Calculated properties

Within r2SCAN, the Si–F complex (Si_Hf–Fᵢ) in m-HfO₂ (remark: Si_Hf–F_i can rearrange into a lower defect; F_i can rearrange into a lower defect) is found to have a pairing energy ((Si_Hf-Fᵢ)¹⁻ formed from Si_Hf⁰ + Fᵢ¹⁻, > 0 is attractive) of 0.71 eV.